Simulation summary

formula  symmetry  method  result
Cr$_2$Ir  Fd$\bar{3}$m, No. 227  r²SCAN  cell volume V (24 atoms) 291.6 Å³; volume per atom 12.15 Å³
InSb  Pmmn  MACE-MPA-0 (machine-learned potential)  cell volume V (Z = 2) 113.3 Å³; volume per atom 28.32 Å³
Be3Mg  P-6m2  r²SCAN  cell volume V 46.46 Å³; number of atoms in the cell 4
Y2NiGe  P21/m  r2SCAN+rVV10  cell volume V (8 atoms) 172.0 Å³
Fe$_3$IrN  Pm$\bar{3}$m, No. 221  GGA-PBEsol  cell volume V (Z = 1) 53.45 Å³
Ga24IrB7N32  P1  HSE  cell volume V 669.4 Å³; number of formula units Z 1
Th$_2$Ge  I4/mcm, No. 140  GGA-PBE  cell volume V (Z = 4) 334.6 Å³
Sn4CSi3  Amm2  r²SCAN  cell volume V 388.5 Å³; number of formula units Z 2; volume per atom 24.28 Å³
ScTi$_3$N$_4$  Cmmm, No. 65  r²SCAN  cell volume V (16 atoms) 157.8 Å³
Mg6NiCrO8  P4/mmm  r2SCAN+U  cell volume V 151.0 Å³; number of atoms in the cell 16; volume per atom 9.440 Å³
ScF$_3$  Pm$\bar{3}$m, No. 221  GGA-PBE  cell volume V (Z = 1) 67.41 Å³
V$_3$O$_4$  P2/c, No. 13  r2SCAN+U  cell volume V (14 atoms) 148.5 Å³
C  R$\bar{3}$m, No. 166  LDA  cell volume V (hexagonal axes) 104.6 Å³; number of atoms in the cell 12
Mg$_2$NCl  P$\bar{6}$m2, No. 187  rev-vdW-DF2  cell volume V (Z = 3) 221.2 Å³
TaNb$_3$C$_4$  Pmm2, No. 25  PET-MAD-S 1.6 (machine-learned potential)  cell volume V 185.5 Å³; number of formula units Z 2
wurtzite CuCl  P63mc  PBE+D4  cell volume V 76.68 Å³; number of atoms in the cell 4; volume per atom 19.17 Å³
NiAu$_2$Sn$_2$  P$\bar{6}$m2, No. 187  r²SCAN  cell volume V (5 atoms) 95.79 Å³; volume per atom 19.16 Å³
GaB$_3$As$_2$Sb$_2$  P3m1, No. 156  GGA-PBEsol  cell volume V 143.5 Å³; number of formula units Z 1
HfNb$_3$N$_4$  P$\bar{6}$m2, No. 187  MACE-MPA-0 (machine-learned potential)  cell volume V 88.02 Å³; number of atoms in the cell 8
Lu$_3$As$_2$S  P$\bar{3}$m1, No. 164  LDA  cell volume V 122.2 Å³; number of formula units Z 1; volume per atom 20.38 Å³
CaBi$_2$ZrO$_6$  P2$_1$/c, No. 14  r²SCAN  cell volume V 288.2 Å³; number of formula units Z 2; volume per atom 14.41 Å³
CdAs2O6  P-31m  r2SCANh  cell volume V 98.64 Å³; number of formula units Z 1
HgZnS2  P3m1  PBE+D3(BJ)  cell volume V 91.21 Å³; number of formula units Z 1; volume per atom 22.80 Å³
AgCu6VMo5O24  P1  r2SCAN+U  cell volume V (Z = 1) 517.6 Å³
LaScO3  P-6m2  GGA-PBEsol  cell volume V (5 atoms) 91.45 Å³
TiRu$_2$Ir  P4/mmm, No. 123  r²SCAN  cell volume V (Z = 1) 57.57 Å³
ScSr$_2$TaO$_6$  Pmm2, No. 25  GGA-PBE  cell volume V (Z = 1) 136.4 Å³
KNiO$_2$  I$\bar{4}$2d, No. 122  r2SCAN+U  cell volume V 237.3 Å³; number of formula units Z 4
AgSCO3F3  R-3  rev-vdW-DF2  cell volume V (hexagonal axes, 54 atoms) 765.8 Å³
Bi$_2$SeS$_2$  Pnma, No. 62  rev-vdW-DF2  cell volume V (Z = 4) 530.4 Å³
Li4Br3Cl  Pm-3m  GGA-PBE  cell volume V 160.0 Å³; number of formula units Z 1
PaUO5  Pmma  r²SCAN  cell volume V 225.3 Å³; number of atoms in the cell 14; volume per atom 16.09 Å³